Computed values

Q: What does PET-OMat-S+D3(BJ) (machine-learned potential) give for AlBNP (space group P6̄m2, #187)?
A: The unit cell volume is 56.18 Å³ and the number of atoms in the cell is 4.

Q: What does r2SCAN+rVV10 give for AsBa₂Rh (space group P2₁/m, #11)?
A: The unit cell volume (Z = 2) is 236.6 Å³.